DFT results

| compound | space group | case | functional | remark | result |
|---|---|---|---|---|---|
| Li2GeO3 | Cmc2_1, no. 36 | - | PBEsol | - | second-order elastic constant C33 127 GPa; second-order elastic constant C44 51.4 GPa; second-order elastic constant C66 35.2 GPa |
| WCo4Au4 | Cm, no. 8 | at the lattice parameters of WCo4Rh4 | PBEsol | - | mean nearest-neighbour (NN) spacing 2.485 Å; mean Au-site bond distance (CN = 12) 2.617 Å |
| Mg2Zn4S5Se | P1 | - | PBEsol | - | electron effective mass 0.19 m₀ |
| TlPbGaF6 | P312, no. 149 | - | r2SCAN | - | electron effective mass 2.00 m₀ |
| KErSi2O6 | C2/c, no. 15 | hydrogen in an interstitial position | derived from HSE06, and from the study of a defect (r²SCAN, against HSE06's band edges) | 4f levels left out | H⁺ formation energy at the hydrogen donor level 2.49 eV |
| Ca2As | I4/mmm, no. 139 | - | r²SCAN+rVV10 | - | slope of ω(P) for the highest-energy phonon 3.3 cm-1/GPa; −∂ln ν/∂ln V for the topmost phonon mode 0.55; minimum phonon Gruneisen parameter with a low-frequency cutoff of 50 cm-1 0.55; K 41 GPa |
| Cs2Mn3Te4(010) surface | Ibam, no. 72 | terminated by Mn over CsTe2 | r²SCAN+rVV10 | - | outward relaxation of surface Mn atoms relative to the slab center -2.85 Å |
| LaPdMnGe2 | I-4m2 | at 20 GPa | HSE06 | - | N(E) within ~0.2 eV of E_F 0.215 states/eV per atom; spin polarisation near the Fermi level 18.84 %; largest atomic spin magnetic moment 4.046 Bohr magnetons |